{"formula": "SiS", "sg": "Cmcm", "xc": "r2SCAN+rVV10", "magnetic moment [μB/formula unit]": 0.00}
{"formula": "Ho6CoTe2", "sg": "Amm2, #38", "xc": "r²SCAN", "remark": "4f moments left out", "net moment [μB/formula unit]": 0.00}
{"formula": "PtAlCrSe4", "sg": "P-4m2, #115", "xc": "r2SCAN+rVV10", "total magnetic moment per formula unit [μB]": 1.48}
{"formula": "Bi2NbO5", "sg": "P21/c", "xc": "r2SCAN+rVV10", "magnetic moment [μB per formula unit]": 0.00}
{"formula": "Ta4CoGe", "sg": "I422, #97", "xc": "r²SCAN", "net magnetic moment [μB per formula unit]": 0.00}
{"formula": "Ca16MnZr15O48", "sg": "P-1, #2", "xc": "r2SCAN0", "remark": "the magnetic order is undecided", "total magnetic moment [μB per formula unit]": 3.00}
{"formula": "Heusler Rh2MnPb", "xc": "r²SCAN", "total magnetic moment [μB/formula unit]": 5.0}
{"formula": "RuIrTeO6", "sg": "P21, #4", "xc": "r2SCAN+rVV10", "magnetic moment [μB/formula unit]": 0.00}
{"formula": "Ba2Mn3As2O2", "sg": "I-4m2, #119", "xc": "SOGGA", "remark": "another spin order may be lower", "magnetic moment [μB/formula unit]": 4.23}
{"formula": "Ba3CuMnSbO9", "sg": "Cmc21, #36", "xc": "r²SCAN", "total spin moment per formula unit [μB]": 0.00}
{"formula": "Zr2PbC", "sg": "P63/mmc, #194", "xc": "r2SCAN+rVV10", "magnetic moment [μB per formula unit]": 0.00}
{"formula": "beta-zirconium nitride bromide", "xc": "HSE06+D3", "magnetic moment per formula unit [μB]": 0.00}
{"formula": "LiHgB3O6", "sg": "C2/m, #12", "xc": "HSE06", "magnetic moment [μB/formula unit]": 0.00}
{"formula": "Li2MgTi3O8", "sg": "R3m, #160", "xc": "r²SCAN", "net magnetic moment [μB per formula unit]": 0.00}
{"formula": "Ca2GaGeN", "sg": "P21/m", "xc": "r²SCAN", "net moment [μB/formula unit]": 0.00}
{"formula": "MgZnTeS", "sg": "R3m", "xc": "r2SCAN+rVV10", "magnetic moment [μB/formula unit]": 0.00}
{"formula": "Li2AcPuF8", "sg": "I-4, #82", "xc": "r²SCAN", "total magnetic moment [μB/formula unit]": 5.00}
{"formula": "Cs3Ni2ZnF9", "sg": "P63/mmc", "xc": "r²SCAN", "remark": "another spin order may be lower", "magnetic moment [μB/formula unit]": 4.00}
{"formula": "A15 Ta3Sb", "xc": "r2SCAN+rVV10", "net magnetic moment [μB per formula unit]": 0.00}
{"formula": "Y3AlS6", "sg": "Cmc21", "xc": "r2SCAN+rVV10", "net moment [μB/formula unit]": 0.00}
{"formula": "Co(OH)3", "sg": "R3c, #161", "xc": "r2SCAN+U+rVV10", "magnetic moment [μB/formula unit]": 0.00}
{"formula": "La2Rh2In", "sg": "P4/mbm, #127", "xc": "r²SCAN", "total magnetic moment [μB per formula unit]": 0.00}
{"formula": "Sr4TiRuO8", "sg": "Cmmm", "xc": "LAK", "remark": "other calculations of this phase find no net moment", "total spin moment [μB/formula unit]": 2.00}
{"formula": "Ba3FeSbO7", "sg": "I4mm, #107", "xc": "r2SCAN+U", "magnetic moment [μB/formula unit]": 0.00}
{"formula": "Sr16Mn8O29", "sg": "P1", "xc": "r2SCAN+U", "magnetic moment [μB per formula unit]": 0.00}
{"formula": "Nb12CrAl5C6", "sg": "P-62m", "xc": "r²SCAN", "magnetic moment [μB per formula unit]": 0.00}
{"formula": "Rb2LiPO4", "sg": "Cmc21, #36", "xc": "r2SCAN+rVV10", "net magnetic moment [μB per formula unit]": 0.00}
{"formula": "AgSO4", "sg": "C2/c", "xc": "r²SCAN", "total spin moment [μB/formula unit]": 0.00}
{"formula": "LiBaSrBiSe", "sg": "P63mc, #186", "xc": "r²SCAN", "total spin moment [μB per formula unit]": 0.00}
{"formula": "Eu3Fe5O12", "sg": "Ia-3d", "xc": "r²SCAN", "net magnetic moment [μB/formula unit]": 13.0}
{"formula": "Sc3SnN", "sg": "Pm-3m, #221", "xc": "r²SCAN", "magnetic moment [μB per formula unit]": 0.00}
{"formula": "K2TlIn9Ga6O24", "sg": "P-3m1, #164", "xc": "r²SCAN", "total magnetic moment [μB per formula unit]": 0.00}